Q: What does rev-vdW-DF2 give for the platinum niobium selenide PtNb₂Se₆ [C2/m]?
A: The heat of formation is -0.71 eV per atom.

Task: estimate the MS1 result for the beryllium silver tin sulfide BeAg₂SnS₄ [I4̄2m].
Answer: heat of formation -0.42 eV per atom

Task: estimate the HSE06+D3 result for Bi2 Pb2 S1 Te4 [P3̄m1].
Answer: heat of formation -0.36 eV per atom

Q: What does r2SCAN+D3(BJ) give for Ca2BiBr [R-3m] (remark: doubtful: it includes the strain energy of another functional's geometry)?
A: The heat of formation is -1.57 eV per atom.